{"compound": "amorphous FePtSiB (atomic ratio Fe:Pt:Si:B = 63:15:12:10)", "method": "r2SCAN meta-GGA", "remark": "a learned potential made the glass", "phonon entropy Sph (T = 300 K) [k_B per atom]": 3.45, "zero-point vibrational energy [meV per atom]": 42.1}
{"compound": "Nb2CrCN2", "space_group": "Pm", "method": "PBEsol+DMFT", "coefficient of the T-linear term in the electronic heat capacity [mJ/(mol K²)]": 9.066}
{"compound": "monoclinic NbAl7", "space_group": "P2/m, #10", "method": "PBEsol+DMFT", "coefficient of the T-linear term in the electronic heat capacity [mJ/(mol K²)]": 9.632}
{"compound": "tetragonal ZrCoRu2B", "space_group": "P4/mmm, #123", "method": "r2SCAN meta-GGA", "energy above the convex hull [meV per atom]": 49, "E_coh [eV per atom]": 6.30, "Fermi-level density of states [per eV per atom]": 0.42, "Sommerfeld parameter γ from the bare DOS at EF [mJ/(mol K²)]": 4.90, "volumetric mass density [g/cm^3]": 9.16}
{"compound": "trigonal MoW2Ru9", "space_group": "P-3m1, #164", "method": "PBEsol+DMFT", "coefficient of the T-linear term in the electronic heat capacity [mJ/(mol K²)]": 28.93}
{"compound": "cubic Ta2CrCo20B6", "space_group": "Fm-3m, #225", "method": "a learned potential, harmonic, at constant volume, without any electrons' part, on a structure that the potential relaxed and DFT didn't", "harmonic phonon heat capacity at 298 K calculated with a machine-learned potential [J/(mol K)]": 606}
{"compound": "monoclinic WMo3", "space_group": "P2/m, #10", "method": "r2SCAN meta-GGA", "CV,m at 50 K [J/(mol K)]": 17.2, "CV,m at 100 K [J/(mol K)]": 56.4, "CV,m at 200 K [J/(mol K)]": 85.2, "CV,m at 298 K [J/(mol K)]": 92.8, "CV,m at 600 K [J/(mol K)]": 98.0, "CV,m at 1000 K [J/(mol K)]": 99.2}
{"compound": "Ru3Ni3Ge2Si", "space_group": "P-62m", "method": "PBEsol+DMFT", "coefficient of the T-linear term in the electronic heat capacity [mJ/(mol K²)]": 22.383}
{"compound": "monoclinic zirconium tetrafluoride (ZrF4)", "space_group": "P21/c, #14", "method": "r2SCAN meta-GGA", "CV,m at 50 K [J/(mol K)]": 12.5, "CV,m at 100 K [J/(mol K)]": 42.5, "CV,m at 200 K [J/(mol K)]": 84.0, "CV,m at 298 K [J/(mol K)]": 102.5, "CV,m at 600 K [J/(mol K)]": 118.5, "CV,m at 1000 K [J/(mol K)]": 122.5, "lab value": "ZrF4 (C2/c): heat capacity 24.76 cal/(mol K) (298 K)"}
{"compound": "tetragonal TaCo3In2", "space_group": "P4/mmm, #123", "method": "r2SCAN meta-GGA", "energy above the convex hull [meV per atom]": 89, "E_coh [eV per atom]": 4.50, "Fermi-level density of states [per eV per atom]": 0.33, "Sommerfeld parameter γ from the bare DOS at EF [mJ/(mol K²)]": 4.68, "volumetric mass density [g/cm^3]": 10.92, "ΔEf with SOC [eV per atom]": -0.013}
{"compound": "TiCu4", "space_group": "Pnma", "method": "r2SCAN meta-GGA", "energy above the convex hull [meV per atom]": 0.0, "E_coh [eV per atom]": 4.14, "Fermi-level density of states [per eV per atom]": 0.46, "Sommerfeld parameter γ from the bare DOS at EF [mJ/(mol K²)]": 5.45, "volumetric mass density [g/cm^3]": 8.13}
{"compound": "CdBiSb", "space_group": "C2", "method": "r²SCAN+rVV10", "energy above the convex hull [meV per atom]": 103, "E_coh [eV per atom]": 2.18, "Fermi-level density of states [per eV per atom]": 0.10, "Sommerfeld parameter γ from the bare DOS at EF [mJ/(mol K²)]": 0.72, "volumetric mass density [g/cm^3]": 7.98, "ΔEf with SOC [eV per atom]": 0.057}
{"compound": "tetragonal Ca2Pd4AuSb3", "space_group": "P-4m2, #115", "method": "r2SCAN meta-GGA", "energy above the convex hull [meV per atom]": 49, "E_coh [eV per atom]": 3.88, "Fermi-level density of states [per eV per atom]": 0.50, "Sommerfeld parameter γ from the bare DOS at EF [mJ/(mol K²)]": 11.7, "volumetric mass density [g/cm^3]": 8.14, "ΔEf with SOC [eV per atom]": -0.711}
{"compound": "tetragonal Co4PtNi4", "space_group": "I4/mmm, #139", "system": "uniaxially strained by -2.4% along [100]", "method": "PBEsol+DMFT", "coefficient of the T-linear term in the electronic heat capacity [mJ/(mol K²)]": 208.35}
{"compound": "delafossite copper gallium oxide (CuGaO2)", "method": "DFT (PBEsol)", "minimum optical phonon frequency ω_min at the Γ point (imaginary modes negative) [cm-1]": 129.3, "average linear thermal expansion coefficient at room temperature [ppm/°C]": 6.876, "linear thermal expansivity normal to the c-axis at room temperature [ppm/°C]": 9.254, "c-axis coefficient of thermal expansion (CTE) at room temperature [ppm/°C]": 2.119, "heat-capacity-weighted average of the mode Grüneisen parameters at room temperature": 1.104, "heat capacity Cp at room temperature [J/(mol K)]": 78.16}
{"compound": "triclinic InSnVF6", "space_group": "P1, #1", "method": "r²SCAN+U+rVV10", "CV,m at 50 K [J/(mol K)]": 63.9, "CV,m at 100 K [J/(mol K)]": 117.0, "CV,m at 200 K [J/(mol K)]": 173.7, "CV,m at 298 K [J/(mol K)]": 197.1, "CV,m at 600 K [J/(mol K)]": 216.9, "CV,m at 1000 K [J/(mol K)]": 221.4}
{"compound": "Cr3P2", "space_group": "Pnma", "method": "r2SCAN meta-GGA", "energy above the convex hull [meV per atom]": 23, "E_coh [eV per atom]": 3.90, "Fermi-level density of states [per eV per atom]": 0.29, "Sommerfeld parameter γ from the bare DOS at EF [mJ/(mol K²)]": 3.35, "volumetric mass density [g/cm^3]": 5.24}
{"compound": "orthorhombic ZrMnFeP2", "space_group": "F222, #22", "method": "PBEsol+DMFT", "coefficient of the T-linear term in the electronic heat capacity [mJ/(mol K²)]": 8.685}
{"compound": "tetragonal CuPd2", "space_group": "I4/mmm, #139", "method": "r2SCAN meta-GGA", "minimum optical phonon frequency ω_min at the Γ point (imaginary modes negative) [cm-1]": 122.1, "average linear thermal expansion coefficient at room temperature [ppm/°C]": 12.41, "heat-capacity-weighted average of the mode Grüneisen parameters at room temperature": 2.271, "heat capacity Cp at room temperature [J/(mol K)]": 75.06, "entropy at 298.15 K [J/(mol K)]": 106.83}
{"compound": "Y3Ru2Pt", "space_group": "P4/mmm", "method": "r2SCAN meta-GGA", "energy above the convex hull [meV per atom]": 4, "E_coh [eV per atom]": 5.78, "Fermi-level density of states [per eV per atom]": 0.37, "Sommerfeld parameter γ from the bare DOS at EF [mJ/(mol K²)]": 5.22, "volumetric mass density [g/cm^3]": 9.19, "ΔEf with SOC [eV per atom]": -0.657}
{"compound": "monoclinic Mn3IBr7", "space_group": "Cm, #8", "method": "r²SCAN+U+rVV10", "energy above the convex hull [meV per atom]": 130, "Fermi-level density of states [per eV per atom]": 0.53, "Sommerfeld parameter γ from the bare DOS at EF [mJ/(mol K²)]": 13.6, "volumetric mass density [g/cm^3]": 4.52, "ΔEf with SOC [eV per atom]": -0.911}
{"compound": "ScFeGe3", "space_group": "Pbcm", "method": "r2SCAN meta-GGA", "energy above the convex hull [meV per atom]": 121, "E_coh [eV per atom]": 4.33, "Fermi-level density of states [per eV per atom]": 0.45, "Sommerfeld parameter γ from the bare DOS at EF [mJ/(mol K²)]": 5.30, "volumetric mass density [g/cm^3]": 6.31}
{"compound": "tetragonal SrRhAl5", "space_group": "P4/mmm, #123", "method": "r2SCAN meta-GGA", "energy above the convex hull [meV per atom]": 172, "E_coh [eV per atom]": 3.99, "Fermi-level density of states [per eV per atom]": 0.29, "Sommerfeld parameter γ from the bare DOS at EF [mJ/(mol K²)]": 4.76, "volumetric mass density [g/cm^3]": 4.00}
{"compound": "TiRh2Pt5BeSi", "space_group": "I4mm", "method": "a learned potential, harmonic, on a structure that the potential relaxed and DFT didn't", "first phononic band gap edge ratio from a machine-learned interatomic potential (upper/lower, 1 when there is no gap)": 1.41, "EZP (ML potential) [meV per atom]": 38.1, "vibrational contribution to the entropy at T = 298 K (ML potential) [J/(mol K)]": 306}
{"compound": "orthorhombic BaCaRu2O6", "space_group": "Pmn21, #31", "system": "at p = 2.5 GPa", "method": "PBEsol+DMFT", "coefficient of the T-linear term in the electronic heat capacity [mJ/(mol K²)]": 65.15}
{"compound": "AgCo7", "space_group": "P4/mmm", "method": "PBEsol+DMFT", "coefficient of the T-linear term in the electronic heat capacity [mJ/(mol K²)]": 142.16}
{"compound": "tetragonal La2NbIr3Ge4", "space_group": "P-4m2, #115", "method": "r2SCAN meta-GGA", "energy above the convex hull [meV per atom]": 93, "E_coh [eV per atom]": 5.89, "Fermi-level density of states [per eV per atom]": 0.65, "Sommerfeld parameter γ from the bare DOS at EF [mJ/(mol K²)]": 15.3, "volumetric mass density [g/cm^3]": 10.62, "ΔEf with SOC [eV per atom]": -0.768}
{"compound": "BaSrFeO4", "space_group": "Cmcm", "method": "r²SCAN+U", "energy above the convex hull [meV per atom]": 18, "Fermi-level density of states [per eV per atom]": 0.08, "Sommerfeld parameter γ from the bare DOS at EF [mJ/(mol K²)]": 1.33, "volumetric mass density [g/cm^3]": 5.78}
{"compound": "monoclinic PtAg2Au4", "space_group": "C2/m, #12", "method": "r2SCAN meta-GGA", "energy above the convex hull [meV per atom]": 78, "E_coh [eV per atom]": 3.57, "Fermi-level density of states [per eV per atom]": 0.30, "Sommerfeld parameter γ from the bare DOS at EF [mJ/(mol K²)]": 4.90, "volumetric mass density [g/cm^3]": 16.11, "ΔEf with SOC [eV per atom]": 0.021}
{"compound": "rhombohedral K4BeP2", "space_group": "R-3m, #166", "method": "r²SCAN+rVV10", "CV,m at 50 K [J/(mol K)]": 67.9, "CV,m at 100 K [J/(mol K)]": 116.9, "CV,m at 200 K [J/(mol K)]": 148.4, "CV,m at 298 K [J/(mol K)]": 159.6, "CV,m at 600 K [J/(mol K)]": 169.4, "CV,m at 1000 K [J/(mol K)]": 172.9}
{"compound": "trigonal Co2Si2Ge", "space_group": "P-3m1, #164", "method": "PBEsol+DMFT", "coefficient of the T-linear term in the electronic heat capacity [mJ/(mol K²)]": 4.945}
{"compound": "TaCo2Al5", "space_group": "I4/mmm", "method": "PBEsol+DMFT", "coefficient of the T-linear term in the electronic heat capacity [mJ/(mol K²)]": 3.304}